Computed values

chromium vanadium selenide CrV₃Se₈ (R-3m) by r²SCAN+rVV10 → unit cell volume (hexagonal axes, Z = 3) 750.2 Å³, volume per atom 20.84 Å³
lead zirconium oxide PbZrO₃ (Pnma) by r²SCAN+rVV10 → cell volume V 280.0 Å³, number of formula units Z 4
strontium zinc bismuth hydride SrZnBiH (P4/nmm) by HSE06 → volume of the conventional unit cell 180.2 Å³, number of atoms in the cell 8
wolframite TaInO₄ (P2/c) by revPBE+D3 → volume of the conventional unit cell (Z = 2) 147.5 Å³, volume per atom 12.29 Å³
Ag8Bi7VF32 (I4/mmm) by r²SCAN0 → volume of the conventional unit cell (Z = 2) 1403 Å³
CuAlSe2 (P42/m) by GGA-PBEsol → cell volume 197.9 Å³, number of atoms in the cell 8, volume per atom 24.74 Å³
indium telluride In₃Te₄ (R-3m) by optB88-vdW → cell volume (hexagonal axes) 667.2 Å³, number of atoms in the cell 21
ZrHf₂Te₃S₂Se (Cm) by r²SCAN+D3(BJ) → cell volume 502.5 Å³, number of atoms in the cell 18